First-principles data

When LiTl2FeCl6 (space group #127) (transition: Néel) is calculated with r2SCAN+U+rVV10 fit to orders, Monte Carlo, the T_N from exchange constants fitted to spin-configuration energies is 226 K. When In3NbOF5 (space group #1) is calculated with the learned potential PET-MAD, at its own relaxed structure and not DFT's, the MLIP-relaxed volume is 17.80 A^3/atom, the E_f (MLIP energies, MLIP-relaxed geometries) is -2.316 eV per atom and the MLIP energy above competing phases (MLIP-relaxed structures) is 76 meV/atom. We ran DFT-PBE on stannite-type Cu2CoSiS4 and found that its magnetization M is 0.00 μB per atom. When Mg2WTe2Cl4 (space group #160) is calculated with r2SCAN+rVV10, the calculated density is 4.95 g/cm³, the formation energy with respect to competing phases is 18 meV/atom and the cohesion energy is 3.96 eV per atom. When AgAuF4 (silver tetrafluoroaurate) (space group #140) is calculated with DFT-HSE06, the calculated minimum direct band gap is 3.54 eV, the calculated density is 6.66 g/cm³ and the formation energy with respect to competing phases is -108 meV/atom. We ran DFT-r2SCAN on Cu7O8 (space group #71) and found that its magnetization M is 0.09 μB per atom. When Si3Ge5 (space group #215) is calculated with DFT-PBE, the volume is 22.5 A^3/atom. We ran DFT-r2SCAN on ThPt2Si2 (space group #129) and found that its calculated density is 12.56 g/cm³, its formation energy with respect to competing phases is -110 meV/atom, its cohesion energy is 6.52 eV per atom and its DOS at EF is 0.29 per eV per atom. When Cs14Cu11O13 (space group #1) is calculated with DFT-r2SCAN, the calculated band gap is 1.03 eV. We ran DFT-r2SCAN on Y2Te4O11 (space group #15) and found that its calculated density is 5.80 g/cm³, its formation energy with respect to competing phases is -12 meV/atom and its cohesion energy is 4.85 eV per atom. We ran DFT-r2SCAN on VO (vanadium monoxide) (space group #12) and found that its calculated density is 5.63 g/cm³ and its cohesion energy is 5.96 eV per atom. As measured, VO (Fm-3m) has a density of 5.76 g/cm³ (288 to 298 K) and a cohesive energy of 1195 kJ/mol (heats of formation). We ran r2SCAN+rVV10 on Nb12Re5S2 (space group #139) and found that its magnetization M is 0.00 μB per atom.